compound  symmetry  theory  result
NaLiCd₂Al₂F₁₂  P321  r²SCAN+rVV10  unit cell volume 640.4 Å³; number of formula units Z 3; volume per atom 11.86 Å³
IrCu₃  C2/m  vdW-DF-C09  cell volume V 97.74 Å³; number of formula units Z 2
Hf₃TiO₈  I4̄2m  r²SCANh  unit cell volume 259.9 Å³; number of formula units Z 2
zinc-blende BeSe  F4̄3m  rVV10  unit cell volume 141.2 Å³; number of atoms in the cell 8